NaAgTe (sodium silver telluride) (space group Pnma, orthorhombic), (210) facet by r2SCAN+rVV10 -> surface energy 0.45 J/m²
Cl₅H₁₁N₃V (space group Pnma, orthorhombic) by r2SCAN+U+rVV10 -> net magnetic moment 0.00 μB per atom
abrupt SiO₂/Si(001) interface containing interstitial sodium, 1.69×10¹⁴/cm² by r2SCAN (remark: a lone dopant may differ; an idealized interface; this method failed its lab check) -> segregation energy (from the interior of Si) -2.17 eV
La12MgIn3 (space group P4/mmm) by r2SCAN -> states at the Fermi level per eV per atom of its element (La 5d) 1.22, states at the Fermi level per eV per atom of its element (La 4f) 0.12, states at the Fermi level per eV per atom of its element (In 5s) 0.012, states at the Fermi level per eV per atom of its element (In 5p) 0.51